| Formula | Symmetry | Functional | Formation energy [eV/atom] | observed |
|---|---|---|---|---|
| scheelite CaWO4 | - | GGA-PBE | -2.66 | formation enthalpy = -2.9084 eV/atom (scheelite, 298 K) |
| Y2OsNiGe4 | Amm2 | GGA-PBEsol | -0.60 | - |